Calculated properties

Within r²SCAN+rVV10, C₁₆H₁₄FeN₆S₄ [#2] is found to have a mean-field estimate of the ordering temperature of 40 K, a Curie-Weiss temperature θ_CW of 40 K and a bandwidth of the spin-wave dispersion of 10 meV.

Within r2SCAN, a (110)-oriented surface of Mo1 Ni1 P1 [#62] (no spin) is found to have a vacuum work function of 4.67 eV.

Within HSE06 + spin-orbit coupling, Bi3 In1 S6 [#36] is found to have a ratio of electrical conductivity to relaxation time at 900 K without doping of 0.0018 ×10¹⁸ per Ω m s.

tetragonal MgSiAs₂ (110) on tetragonal CdSiAs₂ (110), fit 2 was studied in r²SCAN+rVV10 with dielectric-dependent hybrid r²SCAN band edges (remark: this method missed its lab check), where its valence band offset of MgSiAs₂ with respect to CdSiAs₂ equals -0.40 eV and its conduction band offset of MgSiAs₂ with respect to CdSiAs₂ equals 0.03 eV.